{"formula": "NaNbN2", "sg": "Pna21", "xc": "r2SCAN+rVV10", "density [g/cm³]": 3.91, "energy above competing phases [meV/atom]": 21, "cohesive energy [eV/atom]": 5.39}
{"formula": "Mn5FeC3 (manganese iron carbide)", "sg": "P2/m", "xc": "DFT-r2SCAN", "density [g/cm³]": 6.52, "energy above competing phases [meV/atom]": 31, "cohesive energy [eV/atom]": 4.88, "states at Fermi level [per eV per atom]": 0.41}
{"formula": "SmAu4Hg2 intermetallic", "sg": "I4/mmm", "xc": "DFT-r2SCAN", "density [g/cm³]": 15.37, "states at Fermi level [per eV per atom]": 0.41}
{"formula": "CuTa2WS6", "sg": "Cc", "xc": "DFT-PBE", "density [g/cm³]": 7.14, "energy above competing phases [meV/atom]": -1, "cohesive energy [eV/atom]": 5.57, "states at Fermi level [per eV per atom]": 0.31}